[DFT (r2SCAN)] orthorhombic Mg13Sc3 in Amm2: unit cell volume (Z = 2) = 728.0 Å³
[MS2] monoclinic tungsten dioxide: unit cell volume (Z = 4) = 132.5 Å³